Computed values

Formula	Space group	Theory	Bulk modulus K [GPa]
rhombohedral MgCd₄S₅	R3m	r²SCAN+rVV10	62